Calculated properties

| crystal | space group | functional | result |
|---|---|---|---|
| GaAu2Ca | Pnma, no. 62 | r²SCAN | DOS at the Fermi level (SOC included) 0.26 per eV per atom |
| Hf2Cr2C3 | C2/m | r²SCAN | DOS at the Fermi level (SOC included) 0.35 per eV per atom; E_coh with spin-orbit coupling 6.55 eV atom⁻¹ |
| Au2Y6N | P2_1/c, no. 14 | r²SCAN | DOS at the Fermi level (SOC included) 0.70 per eV per atom |
| Sn2GaMg | Cmmm, no. 65 | r²SCAN | DOS at the Fermi level (SOC included) 0.41 per eV per atom |